Calculated properties

At the vdW-DF3-opt2 level, 3R-NbS₂ shows a cell volume V (hexagonal axes) of 172.1 Å³ and a number of formula units Z of 3.
According to MACE-MPA-0 (machine-learned potential), Au₆GeSO₈ (space group I4₁/amd) has a cell volume (64 atoms) of 926.4 Å³.
At the r²SCAN level, Co₄Al₅Si (space group C2/m) shows a volume of the unit cell of 259.0 Å³ and a number of formula units Z of 2.
At the PBEsol level, RhAl₂ (space group Fm3̄m) shows a unit cell volume of 197.0 Å³ and a number of formula units Z of 4.
At the MACE-MPA-0 (machine-learned potential) level, simple cubic BaBiO₃ shows a cell volume (5 atoms) of 86.57 Å³.
At the r²SCAN level, IrAsTe (space group Pmn2₁) shows a unit-cell volume of 123.9 Å³ and a number of atoms in the cell of 6.
According to r²SCAN, Mg₂Ir₃Ge₂ (space group R3̄m) has a unit cell volume (hexagonal axes, 21 atoms) of 332.2 Å³.
According to Stillinger-Weber (force field), Cd8S5Se3 (space group Pm) has a cell volume of 414.0 Å³, a number of formula units Z of 1 and a volume per atom of 25.87 Å³.